Calculated properties

With r2SCAN+rVV10 shifted to the HSE06 gap, we obtain for TlBa3US6 [R-3c] a theoretical absorption onset energy minus bandgap of 0.45 eV, a threshold energy for direct absorption of 10 per micrometer of 3.06 eV, an optical absorption coefficient for vertical transitions at a wavelength of 589 nm of 0.00 per μm and an ideal solar conversion efficiency of a 0.5 micron thick PV cell without phonon-assisted absorption of 10.7 %.
With r2SCAN+rVV10 shifted to the HSE06 gap, we obtain for Tl2LiPSe4 [I-4] a theoretical absorption onset energy minus bandgap of 0.31 eV, a threshold energy for direct absorption of 10 per micrometer of 2.80 eV, an optical absorption coefficient for vertical transitions at a wavelength of 589 nm of 0.00 per μm and an ideal solar conversion efficiency of a 0.5 micron thick PV cell without phonon-assisted absorption of 12.2 %.
Calculations on C12H14O2 [P-1] with r2SCAN+rVV10 shifted to the HSE06 gap yield a theoretical absorption onset energy minus bandgap of 0.10 eV, a threshold energy for direct absorption of 10 per micrometer of 3.29 eV, an optical absorption coefficient for vertical transitions at a wavelength of 589 nm of 0.00 per μm and an ideal solar conversion efficiency of a 0.5 micron thick PV cell without phonon-assisted absorption of 2.4 %.
Calculations on ordered AgTe0.5SeS0.5 [Cc] with r2SCAN+rVV10 shifted to the HSE06 gap yield a theoretical absorption onset energy minus bandgap of 0.09 eV, a threshold energy for direct absorption of 10 per micrometer of 1.46 eV, an optical absorption coefficient for vertical transitions at a wavelength of 589 nm of 41 per μm and an ideal solar conversion efficiency of a 0.5 micron thick PV cell without phonon-assisted absorption of 29.4 %.
Calculations on DyAsTe [Pnma] with r2SCAN shifted to the HSE06 gap (remark: 4f levels left out) yield a theoretical absorption onset energy minus bandgap of 0.07 eV, an optical absorption coefficient for vertical transitions at a wavelength of 589 nm of 31 per μm and an ideal solar conversion efficiency of a 0.5 micron thick PV cell without phonon-assisted absorption of 15.2 %.
Calculations on Cs3La2US6 [C2/m] with r2SCAN+rVV10 shifted to the HSE06 gap yield a theoretical absorption onset energy minus bandgap of 0.03 eV, a threshold energy for direct absorption of 10 per micrometer of 3.83 eV, an optical absorption coefficient for vertical transitions at a wavelength of 589 nm of 3.4 per μm and an ideal solar conversion efficiency of a 0.5 micron thick PV cell without phonon-assisted absorption of 28.9 %.
With r2SCAN shifted to the HSE06 gap, we obtain for Cu2GaAlSe4 [I-4] a theoretical absorption onset energy minus bandgap of 0.11 eV, a threshold energy for direct absorption of 10 per micrometer of 2.83 eV, an optical absorption coefficient for vertical transitions at a wavelength of 589 nm of 3.3 per μm and an ideal solar conversion efficiency of a 0.5 micron thick PV cell without phonon-assisted absorption of 24.1 %.
With r2SCAN+rVV10 shifted to the HSE06 gap, we obtain for ZnFr4As2 [R-3m] a theoretical absorption onset energy minus bandgap of 1.05 eV, a threshold energy for direct absorption of 10 per micrometer of 2.30 eV, an optical absorption coefficient for vertical transitions at a wavelength of 589 nm of 5.2 per μm and an ideal solar conversion efficiency of a 0.5 micron thick PV cell without phonon-assisted absorption of 9.3 %.